First-principles data

cobalt tantalate (P4_2/mnm) | r2SCAN+U | magnitude of the spin contribution to the cobalt magnetic moment in the presence of SOC 2.62 Bohr magnetons